According to HSE06, AlW2MoN4 (space group P3m1, trigonal) has a volume of the conventional unit cell of 90.22 Å³, a number of atoms in the cell of 8 and a volume per atom of 11.28 Å³.
At the r2SCAN+rVV10 level, cadmoindite (cadmium indium sulfide) shows a cell volume V of 1285 Å³ and a number of formula units Z of 8.
According to MACE-MPA-0+D3(BJ) (machine-learned potential), SOBr2 (space group P21/m, monoclinic) has a conventional cell volume of 233.9 Å³ and a number of atoms in the cell of 8.
At the r²SCAN level, SnCu4Sc (space group F-43m, cubic) shows a conventional cell volume (24 atoms) of 349.2 Å³.
According to PBEsol, Au4Cu2ZrPbTe8 (space group Amm2) has a volume of the unit cell of 956.6 Å³ and a number of formula units Z of 2.
According to LDA, Zr3S5Te (space group P3m1) has a cell volume V (Z = 1) of 198.9 Å³.
At the r²SCAN level, PdSbS (space group Pca21, orthorhombic) shows a conventional cell volume of 243.8 Å³, a number of atoms in the cell of 12 and a volume per atom of 20.32 Å³.
According to PBE+U, Cu11Gd3B4 (space group P6/mmm, hexagonal) has a unit cell volume (Z = 1) of 241.6 Å³.
At the PBEsol level, Li3BiTe4 (space group I4/mmm) shows a cell volume of 418.4 Å³ and a number of atoms in the cell of 16.
According to r²SCAN, PtIr3FeMn5 (space group I41md, tetragonal) has a conventional cell volume of 546.8 Å³, a number of atoms in the cell of 40 and a volume per atom of 13.67 Å³.
At the PET-OMat-S (machine-learned potential) level, Sn3Ge5 (space group I-42m, tetragonal) shows a unit cell volume of 363.5 Å³, a number of formula units Z of 2 and a volume per atom of 22.72 Å³.
At the r²SCAN level, ZrCuLaN2 (space group P4/nmm, tetragonal) shows a volume of the unit cell (Z = 2) of 152.6 Å³ and a volume per atom of 15.26 Å³.